First-principles data

Li8TiSnO8 (Amm2) by r²SCAN => unit-cell volume 364.8 Å³, number of formula units Z 2
YTaB4 (P6/mmm) by MS1 => unit-cell volume 61.67 Å³, number of formula units Z 1
Hf2NbIr (P4/mmm) by r²SCAN => unit-cell volume (4 atoms) 74.12 Å³
La2CuGaAl6 (P4mm) by PET-OMat-S (machine-learned potential) => unit-cell volume 203.0 Å³, number of formula units Z 1
BaGeF6 (Fm-3m) by GGA-PBE => unit-cell volume 694.7 Å³, number of formula units Z 4
Hf2FeNi3 (P6_3/mmc) by GGA-PBE => unit-cell volume (12 atoms) 164.4 Å³, volume per atom 13.70 Å³
Si2S3O (C2) by WC => unit-cell volume 239.8 Å³, number of formula units Z 2, volume per atom 19.98 Å³
BaMgO2 (P4/nmm) by MACE-MPA-0 (machine-learned potential) => unit-cell volume 126.3 Å³, number of formula units Z 2
K3PtH6 (P-3m1) by r²SCAN => unit-cell volume (20 atoms) 418.8 Å³
CaNb2O6 (C2/m) by PET-MAD-S 1.6 (machine-learned potential) => unit-cell volume (18 atoms) 247.2 Å³
AlBiO4 (P3121) by SevenNet-0 (machine-learned potential) => unit-cell volume (Z = 3) 291.7 Å³, volume per atom 16.20 Å³
InS2 (R3m) by rev-vdW-DF2 => unit-cell volume (hexagonal axes, Z = 3) 194.5 Å³